DFT results

## AuBrCl (space group P21/c)
r2SCAN+rVV10 results
layer exfoliation energy: 17.7 meV/Å^2
exfoliation energy per atom: 133 meV per atom
monolayer WF: 5.85 eV
layer height h from lowest to highest nucleus: 0.040 Å
d_interlayer (bulk): 3.38 Å

## Tb(NO3)3 (space group P21/c)
r2SCAN+rVV10 results
remark: 4f levels left out
layer exfoliation energy: 15.3 meV/Å^2
exfoliation energy per atom: 17 meV per atom
ionisation energy of the monolayer: 8.60 eV
χ (monolayer): 4.68 eV
layer height h from lowest to highest nucleus: 9.56 Å

## monoclinic LiH₅C₃O₄ (space group P2₁/c)
rev-vdW-DF2 results
layer exfoliation energy: 10.43 meV/Å^2

## triclinic V₂P₄S₁₃ (space group P-1)
r2SCAN+rVV10 results
layer exfoliation energy: 11.9 meV/Å^2